Simulation summary

B2 InP by r2SCAN meta-GGA => DOS within ~0.2 eV of EF 0.553 states/eV per atom, average Fermi velocity 9.570 10⁵ m/s
tetragonal Co₄PdSi₅ (P4/m) by HISS => DOS within ~0.2 eV of EF 0.171 states/eV per atom, spin polarization near EF -14.04 %, largest on-site spin moment 0.851 Bohr magnetons
monoclinic FeCo₃Ni (P2₁/m) by DFT (PBEsol) => DOS within ~0.2 eV of EF 0.954 states/eV per atom, spin polarization near EF -66.60 %, largest on-site spin moment 2.572 Bohr magnetons
Mo₂GaC MAX phase by rSCAN => DOS within ~0.2 eV of EF 0.550 states/eV per atom
Ba3MgO (Pm-3m), -1% biaxial strain in the (001) plane by SCAN => DOS within ~0.2 eV of EF 0.883 states/eV per atom, energy difference ΔE with respect to the unstrained lattice 0.107 meV/atom, mean in-plane stress (negative in compression) -0.153 GPa
cubic CuNi₃S₄ (P-43m) by WC => DOS within ~0.2 eV of EF 0.933 states/eV per atom
tetragonal TiSiP (P4/nmm), +1.5% uniaxial strain parallel to [110] by TPSS => DOS within ~0.2 eV of EF 0.364 states/eV per atom
tetragonal IrPtGe₄ (P4/mmm) by DFT (PBEsol) => DOS within ~0.2 eV of EF 0.242 states/eV per atom, Hill shear modulus 29.40 GPa, VRH-averaged elastic modulus E 82.71 GPa, second-order elastic constant C11 196.4 GPa, second-order elastic constant C12 118.6 GPa, second-order elastic constant C13 130.4 GPa
NbAu (P4/mmm) by mBEEF => DOS within ~0.2 eV of EF 0.686 states/eV per atom, average Fermi velocity 5.928 10⁵ m/s
hexagonal YZrIn (P6₃/mmc) by r2SCAN meta-GGA => DOS within ~0.2 eV of EF 1.399 states/eV per atom, ħω_p (directional average) 3.462 eV, in-plane Drude plasma frequency 2.432 eV, c-axis Drude plasma frequency 4.912 eV, direction-averaged resistivity scaling figure of merit (ρ0λ) 12.59 10⁻¹⁶ Ω m², in-plane ρλ product 22.27 10⁻¹⁶ Ω m²
tetragonal LaAu₄In₂ (I4/mmm) by WC+SOC => DOS within ~0.2 eV of EF 0.328 states/eV per atom
cubic Ca₂PtAu (Fm-3m) by OFR2 => DOS within ~0.2 eV of EF 0.467 states/eV per atom, average Fermi velocity 6.975 10⁵ m/s
tetragonal NaFeP (P4/nmm), at p = 4.5 GPa by rSCAN => DOS within ~0.2 eV of EF 0.379 states/eV per atom
trigonal Li₃LuBi₂ (P-3m1) by r2SCAN meta-GGA => DOS within ~0.2 eV of EF 0.045 states/eV per atom
Ni₂SnTe₂, atomically thin sheet by HSE06+D3(BJ) => DOS within ~0.2 eV of EF 0.325 states/eV per atom
Ti3Ta2AlC2 (P3m1), on the lattice of Zr3Ta2AlC2 by DFT-LDA => DOS within ~0.2 eV of EF 0.900 states/eV per atom, largest on-site spin moment 0.000 Bohr magnetons